DFT results

compound & space group & method & remark & ΔE for loss of solid elemental Se [eV per Se atom] \\
\hline
AlGeSe & R-3m & r2SCAN+rVV10 & the crystal is unstable & 1.73 \\